Simulation summary

According to DFT (r2SCAN), EuH₃Pd (#221) has a total magnetic moment of 6.96 μB/formula unit.
At the r2SCAN+rVV10 level, AsOYZn (#166) shows a magnetic moment of 0.00 μB per formula unit.
According to TPSS, CoCuTi (#107) has a magnetic moment per formula unit of 0.00 μB.
According to DFT (r2SCAN), CaF₂ (#139) has a net magnetic moment of 0.00 μB/formula unit.